Calculated properties

CaBe2Ge2-type HoIr2Si2 by r2SCAN (remark: 4f moments left out) => total magnetic moment 0.00 μB per formula unit
Ni7Au (space group No. 225) by AM05 (remark: doubtful) => net magnetic moment 3.95 μB per formula unit
GdOBr (space group No. 129) by r2SCAN (remark: other calculations of this phase find no net moment) => net magnetic moment 7.00 μB per formula unit
NiC (space group F-43m) by r²SCAN+rVV10 => magnetic moment 0.00 μB/formula unit